Simulation summary

compound & symmetry & functional & softest optical mode frequency at q = 0 (negative if unstable) [cm-1] \\
\hline
Na₂LiAs₉ & C2/m, No. 12 & PBEsol+D3(BJ)-ATM & -81.43 \\